r2SCAN gives La3Rh2B2N3 (I4/mmm) a resistivity–mean free path product along the worst axis of 40.6 ×10⁻¹⁶ Ω m².
r2SCAN gives YScMg6 (P4/mmm) a resistivity–mean free path product along the worst axis of 16.4 ×10⁻¹⁶ Ω m².
r2SCAN predicts that MnFe4 (Fmmm) has a resistivity–mean free path product along the worst axis of 73.9 ×10⁻¹⁶ Ω m².
r2SCAN predicts that Pt3Sn2Ge2 (C2/m) has a resistivity–mean free path product along the worst axis of 24.3 ×10⁻¹⁶ Ω m².
r2SCAN predicts that RhInSn2 (Cmcm) has a resistivity–mean free path product along the worst axis of 26.0 ×10⁻¹⁶ Ω m².
r2SCAN gives La3Au4Zn2 (Amm2) a resistivity–mean free path product along the worst axis of 18.0 ×10⁻¹⁶ Ω m².
r2SCAN+rVV10 predicts that AgAu2SiTe4 (I-42m) has a resistivity–mean free path product along the worst axis of 32.6 ×10⁻¹⁶ Ω m².
r2SCAN gives Y3MgCu8 (R3m) a resistivity–mean free path product along the worst axis of 18.0 ×10⁻¹⁶ Ω m².
r2SCAN gives MgRuSn (I4mm) a resistivity–mean free path product along the worst axis of 177 ×10⁻¹⁶ Ω m².
r2SCAN gives Ca2NiPdZn (Imm2) a resistivity–mean free path product along the worst axis of 17.7 ×10⁻¹⁶ Ω m².
r2SCAN gives Ba2Cu2Al (Immm) a resistivity–mean free path product along the worst axis of 25.5 ×10⁻¹⁶ Ω m².
r2SCAN predicts that Y3Mn3S8 (R-3m) has a resistivity–mean free path product along the worst axis of 153 ×10⁻¹⁶ Ω m² and a spin polarization P of the electric current of 100 %.
r2SCAN+rVV10 gives Y5Bi2Sb2 (Cmce) a resistivity–mean free path product along the worst axis of 48.3 ×10⁻¹⁶ Ω m² and a spin polarization P of the electric current of 23 %.
r2SCAN gives ScHf3Zr4N8 (R-3m) a resistivity–mean free path product along the worst axis of 11.2 ×10⁻¹⁶ Ω m².
r2SCAN gives La3MnAl3Sn2 (P-62m) a resistivity–mean free path product along the worst axis of 42.2 ×10⁻¹⁶ Ω m².
r2SCAN predicts that Sc3Ag9Zn2 (Immm) has a resistivity–mean free path product along the worst axis of 17.4 ×10⁻¹⁶ Ω m².
r2SCAN predicts that HfTi2Ni2Pd2As4 (Pm) has a resistivity–mean free path product along the worst axis of 146 ×10⁻¹⁶ Ω m².
r2SCAN gives TiV8W3 (P3m1) a resistivity–mean free path product along the worst axis of 30.0 ×10⁻¹⁶ Ω m².
r2SCAN predicts that Sc2Rh3Pd3 (Pmmm) has a resistivity–mean free path product along the worst axis of 15.3 ×10⁻¹⁶ Ω m².
r2SCAN predicts that Ca2Zn3Ga2 (C2/m) has a resistivity–mean free path product along the worst axis of 22.4 ×10⁻¹⁶ Ω m².
r2SCAN gives YCu2B2C (I4/mmm) a resistivity–mean free path product along the worst axis of 18.8 ×10⁻¹⁶ Ω m².
r2SCAN gives SrFeGa4 (Pmma) a resistivity–mean free path product along the worst axis of 55.5 ×10⁻¹⁶ Ω m².
r2SCAN predicts that Ti5B2P (I4/mcm) has a resistivity–mean free path product along the worst axis of 32.4 ×10⁻¹⁶ Ω m².
r2SCAN predicts that Zr6RhSn2 (P-62m) has a resistivity–mean free path product along the worst axis of 30.2 ×10⁻¹⁶ Ω m².